Al1 C1 Ta2 (Cmcm, orthorhombic) | SevenNet-0 (machine-learned potential) | unit-cell volume (16 atoms) 232.7 Å³
Ba3 O2 P2 S6 (P-3m1, trigonal) | DFT (LDA) | volume of the unit cell (13 atoms) 296.9 Å³
Mn2 Pr1 Si2 (I4/mmm, tetragonal) | DFT-PBEsol | conventional cell volume 154.9 Å³ | number of formula units Z 2 | volume per atom 15.49 Å³
selenium disulphide (Pa-3, cubic) | rev-vdW-DF2 | cell volume 240.3 Å³ | number of formula units Z 4
SnHf2SiO8 (P2/m) | vdW-DF3-opt2 | unit cell volume 136.8 Å³ | number of formula units Z 1
TaFe4Zn (F-43m) | DFT (LDA) | volume of the conventional unit cell 279.8 Å³ | number of atoms in the cell 24 | volume per atom 11.66 Å³
Ga1 Se2 Y3 (Immm, orthorhombic) | DFT-r2SCAN | unit cell volume (12 atoms) 295.9 Å³
Cu3 Pt8 Ta1 (C2/m, monoclinic) | DFT-r2SCAN | conventional cell volume 349.4 Å³ | number of atoms in the cell 24 | volume per atom 14.56 Å³
Ba1 La11 (P-3m1, trigonal) | r2SCAN+rVV10 | unit-cell volume (24 atoms) 926.6 Å³
Co3 Pb1 (Cmcm, orthorhombic) | PET-OMat-S (machine-learned potential) | unit cell volume 228.7 Å³ | number of atoms in the cell 16 | volume per atom 14.29 Å³
Bi3 Ga1 S3 Te3 (Pm, monoclinic) | r2SCAN+rVV10 | unit cell volume 298.0 Å³ | number of atoms in the cell 10 | volume per atom 29.80 Å³
elemental selenium (C2/m, monoclinic) | DFT (LDA) | volume of the conventional unit cell 129.1 Å³ | number of atoms in the cell 6
Ag1 As4 Ba3 (Immm, orthorhombic) | r2SCAN+rVV10 | unit cell volume 503.0 Å³ | number of formula units Z 2
Hg1 Se2 Te2 Zn3 (Cm, monoclinic) | DFT-PBEsol | unit cell volume 849.8 Å³ | number of formula units Z 4
rock-salt TiN (Fm-3m) | SCAN | unit cell volume 75.90 Å³ | number of atoms in the cell 8
BiAuO2 (P21/m) | DFT-r2SCAN | cell volume V 140.2 Å³ | number of formula units Z 2